Calculated properties

HISS run on CrCoNiPt (space group Pmmm, no. 47) (remark: another spin order may be lower) finished: net magnetic moment = 7.36 μB per formula unit
r2SCAN+rVV10 run on Tl4(IO3)I3 (space group Cm, no. 8) finished: magnetic moment = 0.00 μB per formula unit
DFT-PBEsol run on Ti3VN4 (space group Pm-3m, no. 221) finished: magnetic moment per formula unit = 0.00 μB
HSEsol run on YPaO4 (space group C2/m, no. 12) finished: magnetic moment = 0.00 μB per formula unit
DFT-r2SCAN run on Y2Mg3Ge3O12 (space group I41/acd, no. 142) finished: total spin moment = 0.00 μB/formula unit
DFT-r2SCAN run on Ni2IrPt (space group R-3m, no. 166) finished: magnetic moment per formula unit = 0.00 μB
DFT-r2SCAN run on BaSr2Fe4Ru2Ge6 (space group I4/mmm, no. 139) finished: total magnetic moment = 0.00 μB per formula unit
HSEsol run on GdAlO3 (space group R-3c, no. 167) (remark: other calculations of this phase find no net moment) finished: total magnetic moment = 7.0 μB/formula unit
r2SCAN+rVV10 run on Pb2Bi2Te2Se3 (space group P-3m1, no. 164) finished: total spin moment per formula unit = 0.00 μB
DFT-r2SCAN run on FePdB2 (space group I-4m2, no. 119) (remark: another spin order may be lower) finished: net magnetic moment = 1.45 μB/formula unit
DFT-r2SCAN run on UNi3 (space group P-4m2) (remark: the magnetic order is undecided) finished: net magnetic moment = 1.8 μB per formula unit
DFT-PBE run on Mn3Fe4Co2Si3 (space group Imm2, no. 44) finished: total spin moment = 11.00 μB/formula unit
DFT-PBE run on CrFeB (space group Ima2, no. 46) finished: total magnetic moment = 0.00 μB/formula unit
r2SCAN+rVV10 run on CuCd2GaTe4 (space group I-4, no. 82) finished: net moment per formula unit = 0.00 μB
DFT-HSE06 run on Zr3CrAl2C2 (space group P3m1) (remark: another spin order may be lower) finished: net moment per formula unit = 2.20 μB
DFT-PBEsol run on LiTaTeO6 (space group R3, no. 146) finished: total spin moment = 0.00 μB per formula unit
DFT-PBE run on MnFePt2Ni4 (space group C2/m, no. 12) (remark: another spin order may be lower) finished: net moment per formula unit = 9.78 μB
DFT-r2SCAN run on Sr8Bi5As (space group I-4) finished: total spin moment per formula unit = 0.00 μB
DFT-r2SCAN run on D03 Fe3Ga (space group Fm-3m) finished: magnetic moment per formula unit = 7.22 μB
r2SCAN+U run on NiO (space group Fm-3m) finished: total spin moment per formula unit = 0.00 μB
DFT-PBEsol run on Zr2TiC3 (space group P-3m1, no. 164) finished: total magnetic moment per formula unit = 0.00 Bohr magnetons
r2SCANh run on Y3ThH6 (space group R-3m, no. 166) finished: net moment = 0.00 μB/formula unit
OFR2 run on CoFe3PdNi3 (space group Imm2, no. 44) (remark: another spin order may be lower) finished: magnetic moment = 12.28 μB/formula unit
DFT-r2SCAN run on cubic V3Si (remark: the magnetic order is undecided) finished: net magnetic moment = 0.75 μB per formula unit